Computed values

HfZrAl2 [Amm2] | r2SCAN meta-GGA | dimensionless electron–phonon coupling λel-ph 0.447 | electron mean free path at room temperature 5.242 nm
PtNiCuAl3 [P3m1], under uniaxial strain of -2.4% in the [1-100] direction | DFT (PBEsol) | dimensionless electron–phonon coupling λel-ph 0.365 | electron mean free path at room temperature 14.33 nm